Q: What does r2SCAN with HSE06 band edges give for a Cl-for-O substitution in M-HoO4Ta (site 8f at 0.16 0.29 0.66) (remark: further charges may be stable)?
A: The luminescence band width at 300 K for capture of a hole by the defect with charge 0 is 0.67 eV.

Q: What does r2SCAN+rVV10 with HSE06 band edges give for Li on Zn's site in Zn3In2Se6 [R3] (remark: further charges may be stable)?
A: The emission FWHM at 300 K for electron capture in charge state 0 is 0.35 eV.

Q: What does r2SCAN+rVV10 with HSE06 band edges give for a N-for-S substitution in FS2SbSr [No. 2] (site 2i at 0.16 0.38 0.38)?
A: The luminescence band width at 300 K for capture of a hole by the defect with charge -1 is 0.38 eV.

Task: estimate the r2SCAN with HSE06 band edges result for an O vacancy in Bi25GaO39 [No. 1] (site 1a at 0.97 0.59 0.1) (remark: further charges may be stable).
Answer: luminescence band width at 300 K for capture of a hole by the defect with charge 0 0.55 eV

Q: What does r2SCAN with HSE06 band edges give for C on Sb's site in SrMgSbF [P4/nmm]?
A: The luminescence band width at 300 K for capture of a hole by the defect with charge -1 is 0.38 eV.

Q: What does r2SCAN with HSE06 band edges give for a C-for-N substitution in alpha-CaN2Si (site 8c at 0.15 0.72 0.04)?
A: The emission FWHM at 300 K for electron capture in charge state 0 is 0.63 eV.

Task: estimate the r2SCAN with HSE06 band edges result for a Li-for-Mg substitution in MgO7S2 [No. 2] (site 1a at 0 0 0) (remark: further charges may be stable).
Answer: emission FWHM at 300 K for electron capture in charge state 0 0.93 eV

Task: estimate the r2SCAN with HSE06 band edges result for a H interstitial in Ba3O12SrW2Zn2 [No. 160] (remark: further charges may be stable).
Answer: luminescence band width at 300 K for capture of a hole by the defect with charge 0 0.67 eV

Q: What does r2SCAN with HSE06 band edges give for a W interstitial in cubic diamond (C)?
A: The luminescence band width at 300 K for capture of a hole by the defect with charge -1 is 0.30 eV.

Task: estimate the r2SCAN with HSE06 band edges result for an Al-for-Si substitution in BaO7Si2Zn2 [No. 63] (remark: further charges may be stable).
Answer: emission FWHM at 300 K for electron capture in charge state 0 0.69 eV

Task: estimate the r2SCAN with HSE06 band edges result for an O self-interstitial in CaFe2O4-type O4Sc2Sr (remark: further charges may be stable).
Answer: luminescence band width at 300 K for capture of a hole by the defect with charge -2 0.72 eV

Q: What does r2SCAN with HSE06 band edges give for a Si-for-B substitution in B2BaHfO6 [No. 167]?
A: The luminescence band width at 300 K for capture of a hole by the defect with charge 0 is 0.87 eV.

Q: What does r2SCAN with HSE06 band edges give for a Re-for-Si substitution in 3C-CSi [No. 216]?
A: The emission FWHM at 300 K for electron capture in charge state +2 is 0.42 eV.

Task: estimate the r2SCAN with HSE06 band edges result for a Mg self-interstitial in MgO6Ta2 [No. 60] (remark: further charges may be stable).
Answer: luminescence band width at 300 K for capture of a hole by the defect with charge +1 0.62 eV

Task: estimate the r2SCAN with HSE06 band edges result for a Ca-on-Al antisite defect in Al2CaO4 [No. 11] (site 2e at 0.35 0.25 0.87) (remark: further charges may be stable).
Answer: emission FWHM at 300 K for electron capture in charge state 0 0.78 eV

Q: What does r2SCAN with HSE06 band edges give for a Ge-for-Zr substitution in monoclinic O2Zr [No. 14] (remark: further charges may be stable)?
A: The luminescence band width at 300 K for capture of a hole by the defect with charge -2 is 0.63 eV.

Task: estimate the r2SCAN with HSE06 band edges result for a F-for-O substitution in Ca2O4Ti [No. 62] (site 8d at 0.16 0.54 0.28).
Answer: luminescence band width at 300 K for capture of a hole by the defect with charge 0 0.75 eV

Q: What does r2SCAN with HSE06 band edges give for a La-for-Sr substitution in tetragonal O4SrW (remark: further charges may be stable)?
A: The luminescence band width at 300 K for capture of a hole by the defect with charge 0 is 0.72 eV.

Q: What does r2SCAN with HSE06 band edges give for a N-for-O substitution in LiO3Ta [No. 62] (site 8d at 0.2 0.6 0.71)?
A: The emission FWHM at 300 K for electron capture in charge state 0 is 0.74 eV.

Task: estimate the r2SCAN with HSE06 band edges result for Mg on La's site in LaY7O12 [C2/c].
Answer: emission FWHM at 300 K for electron capture in charge state 0 0.65 eV

Task: estimate the r2SCAN+rVV10 with HSE06 band edges result for Mn on Si's site in SiSe2 [I4/mcm] (remark: further charges may be stable).
Answer: emission FWHM at 300 K for electron capture in charge state 0 0.37 eV

Q: What does r2SCAN with HSE06 band edges give for a P-for-N substitution in β-N4Si3 (site 6h at 0.33 0.3 0.25) (remark: further charges may be stable)?
A: The emission FWHM at 300 K for electron capture in charge state +1 is 0.71 eV.